compound, space group, theory, remark, result
HgScAsI2, R3m, r²SCAN+rVV10, -, total magnetic moment per formula unit 0.00 μB
NiCr2TiSe6, R3, r²SCAN, another spin order may be lower, total spin moment per formula unit 4.0 μB
Hf3Co, Cmcm, r²SCAN, -, total magnetic moment per formula unit 0.00 μB
KTaB2O6, Pmn21, HSE06, -, magnetic moment 0.00 μB/formula unit
BaIn2V4O12, I-4, r²SCAN, -, net moment 0.00 μB/formula unit
Ag8Cd16Al7HfO32, I-42m, r²SCAN, -, magnetic moment 0.00 μB per formula unit
ScFe2Si2, Pbcm, r²SCAN, -, total magnetic moment per formula unit 0.00 μ_B
La2Pd2I, C2/m, r²SCAN, -, net moment 0.00 μB/formula unit
LiCuSc2Se4, P21/m, r²SCAN, -, magnetic moment per formula unit 0.00 μB
V2Pd5Pt, I4/mmm, HSE06, not the ground state, total magnetic moment per formula unit 3.26 μB
GaS2, P-1, HSE06, -, total spin moment 0.00 μB/formula unit
Mn2CoMg, F-43m, HSE06, not the ground state, total spin moment per formula unit 10.16 μB
SrAu5Al2As, I4mm, r²SCAN, -, total spin moment 0.00 μB/formula unit
Fe3GaO6, Pna21, r²SCAN, -, total magnetic moment 5.0 μB per formula unit
Zn3BN3, P31c, r²SCAN, -, net moment per formula unit 0.00 μB
Be2Si2AsP3, C2, r²SCAN+rVV10, -, net magnetic moment 0.00 μB/formula unit